* AlRu2Nb in Fm-3m: DFT (LDA) cell volume V 226.8 Å³, number of atoms in the cell 16
* α-VSr2O4 in I4/mmm: r²SCAN+U cell volume V 186.9 Å³, number of formula units Z 2
* Pb2SnTiO6 in Fm-3m: DFT-r2SCAN cell volume V 516.1 Å³, number of atoms in the cell 40
* AuSbW2O8 in P2: DFT (LDA) cell volume V 151.9 Å³, number of atoms in the cell 12
* ZrSrAs2O8 in C2/m: DFT-PBEsol cell volume V (Z = 2) 359.2 Å³
* Al8Fe4La in P1: DFT-r2SCAN cell volume V 400.4 Å³, number of formula units Z 2
* Ga2InAsSb2 in P3m1: SevenNet-0 (machine-learned potential) cell volume V (Z = 1) 179.9 Å³
* AgCdLa4Mg6 in Fmm2: SevenNet-l3i5 (machine-learned potential) cell volume V (Z = 4) 1341 Å³
* NiH (nickel hydride) in Fm-3m: DFT-PBE cell volume V (Z = 4) 51.51 Å³, volume per atom 6.438 Å³
* TaZr2Se4Te2 in P3m1: r²SCAN+D3(BJ) cell volume V 233.8 Å³, number of formula units Z 1
* TaHf4N4 in I4/m: DFT-r2SCAN cell volume V (18 atoms) 225.0 Å³
* Y2Zn2Se5 in Cm: r²SCAN+rVV10 cell volume V 2784 Å³, number of formula units Z 12, volume per atom 25.78 Å³
* Ta9Ti7Ba6O42 in Cm: DFT-r2SCAN cell volume V 1686 Å³, number of formula units Z 2
* Zn4WN4Te in I-4: DFT-r2SCAN cell volume V (Z = 2) 288.0 Å³
* YbCl2 (ytterbium(II) chloride) in Pbca: RPBE cell volume V (24 atoms) 668.9 Å³, volume per atom 27.87 Å³
* Al7P4As3 in R3m: vdW-DF-C09 cell volume V (hexagonal axes) 921.6 Å³, number of atoms in the cell 42